DFT results

KAg2Te2 (P21/m)
functional: r²SCAN+rVV10
total magnetic moment: 0.00 μB per formula unit